First-principles data

DFT-r2SCAN run on LaFeCoAs2 (I-4m2) finished: electrons per atom (filled shells, La 5d) = 2.2, electrons per atom (filled shells, La 4f) = 0.2, band centre from the Fermi level (filled shells, La 4f) = -1.90 eV, electrons per atom (filled shells, Fe 3d) = 6.8, band centre from the Fermi level (filled shells, Fe 3d) = -2.74 eV, electrons per atom (filled shells, Co 3d) = 7.9
DFT-r2SCAN run on La3NiGa8Al2 (Pmmm, #47) finished: electrons per atom (filled shells, Ga 4s) = 1.0, band centre from the Fermi level (filled shells, Ga 4s) = -6.89 eV, electrons per atom (filled shells, Ga 4p) = 2.2, band centre from the Fermi level (filled shells, Ga 4p) = -2.94 eV, electrons per atom (filled shells, Al 3p) = 2.0, band centre from the Fermi level (filled shells, Al 3p) = -3.64 eV
r2SCAN+U run on Tl2Ra2Ca2Cu3O10 (Imm2) finished: electrons per atom (filled shells, O 2p) = 5.1, band centre from the Fermi level (filled shells, O 2p) = -3.00 eV
r2SCAN+rVV10 run on MgZnInBr5 (C2/c) finished: electrons per atom (filled shells, Zn 3d) = 10, band centre from the valence band top (filled shells, Zn 3d) = -6.53 eV, electrons per atom (filled shells, In 5s) = 2.0, band centre from the valence band top (filled shells, In 5s) = -2.12 eV, electrons per atom (filled shells, In 5p) = 0.8, electrons per atom (filled shells, Br 4p) = 5.6
DFT-r2SCAN run on Fe3Al3Si2 (P-1, #2) finished: electrons per atom (filled shells, Fe 3d) = 7.1, band centre from the Fermi level (filled shells, Fe 3d) = -2.06 eV, electrons per atom (filled shells, Al 3p) = 2.2, band centre from the Fermi level (filled shells, Al 3p) = -4.37 eV, electrons per atom (filled shells, Si 3p) = 2.8, band centre from the Fermi level (filled shells, Si 3p) = -4.74 eV
DFT-r2SCAN run on Ca2Ag2Ga (Immm, #71) finished: electrons per atom (filled shells, Ag 4d) = 9.8, band centre from the Fermi level (filled shells, Ag 4d) = -5.20 eV, electrons per atom (filled shells, Ga 4s) = 1.6, band centre from the Fermi level (filled shells, Ga 4s) = -6.06 eV, electrons per atom (filled shells, Ga 4p) = 3.3, band centre from the Fermi level (filled shells, Ga 4p) = -1.75 eV
DFT-r2SCAN run on SrPd2InGe (P4/nmm) finished: electrons per atom (filled shells, Pd 4d) = 9.4, band centre from the Fermi level (filled shells, Pd 4d) = -3.33 eV, electrons per atom (filled shells, In 5s) = 1.2, band centre from the Fermi level (filled shells, In 5s) = -5.65 eV, electrons per atom (filled shells, In 5p) = 2.2, band centre from the Fermi level (filled shells, In 5p) = -2.82 eV
DFT-r2SCAN run on NaV2SbO8 (C2/m, #12) finished: electrons per atom (filled shells, O 2p) = 4.8, band centre from the valence band top (filled shells, O 2p) = -2.13 eV
DFT-r2SCAN run on Cd2P6O17 (P21/c, #14) finished: electrons per atom (filled shells, Cd 4d) = 10, band centre from the valence band top (filled shells, Cd 4d) = -5.21 eV, electrons per atom (filled shells, P 3p) = 1.1, band centre from the valence band top (filled shells, P 3p) = -5.90 eV, electrons per atom (filled shells, O 2p) = 5.0, band centre from the valence band top (filled shells, O 2p) = -2.99 eV
r2SCAN+U run on double perovskite Tb2NiMnO6 finished: electrons per atom (filled shells, O 2p) = 5.0, band centre from the valence band top (filled shells, O 2p) = -2.69 eV
DFT-r2SCAN run on LaAu4Cd2 (I4/mmm, #139) finished: electrons per atom (filled shells, La 5d) = 2.4, band centre from the Fermi level (filled shells, La 5d) = -2.96 eV, electrons per atom (filled shells, La 4f) = 0.2, band centre from the Fermi level (filled shells, La 4f) = -2.42 eV, electrons per atom (filled shells, Au 5d) = 9.7, band centre from the Fermi level (filled shells, Au 5d) = -4.66 eV
r2SCAN+rVV10 run on C15H10Cl4N2O5 (P-1) finished: electrons per atom (filled shells, C 2p) = 2.5, band centre from the valence band top (filled shells, C 2p) = -5.05 eV, electrons per atom (filled shells, H 1s) = 0.6, band centre from the valence band top (filled shells, H 1s) = -6.54 eV, electrons per atom (filled shells, O 2p) = 4.7, band centre from the valence band top (filled shells, O 2p) = -3.40 eV
r2SCAN+U+rVV10 run on (H3O)Cr(H5O2)F5·2H2O (Pc, #7) finished: electrons per atom (filled shells, Cr 3d) = 3.8, band centre from the valence band top (filled shells, Cr 3d) = -1.96 eV, electrons per atom (filled shells, O 2p) = 5.0, band centre from the valence band top (filled shells, O 2p) = -4.54 eV, electrons per atom (filled shells, H 1s) = 0.4, band centre from the valence band top (filled shells, H 1s) = -7.55 eV
r2SCAN+U run on TlCuFeF6 (C2) finished: electrons per atom (filled shells, Fe 3d) = 5.5, band centre from the valence band top (filled shells, Fe 3d) = -5.93 eV, electrons per atom (filled shells, F 2p) = 5.7, band centre from the valence band top (filled shells, F 2p) = -3.19 eV
DFT-r2SCAN run on Cs2Rb3IrO6 (C2/m, #12) finished: electrons per atom (filled shells, O 2p) = 5.0, band centre from the Fermi level (filled shells, O 2p) = -2.45 eV
DFT-r2SCAN run on LaIrGe (Pnma, #62) finished: electrons per atom (filled shells, La 5d) = 2.2, band centre from the Fermi level (filled shells, La 5d) = -2.80 eV, electrons per atom (filled shells, La 4f) = 0.2, band centre from the Fermi level (filled shells, La 4f) = -1.97 eV, electrons per atom (filled shells, Ir 5d) = 8.0, band centre from the Fermi level (filled shells, Ir 5d) = -2.61 eV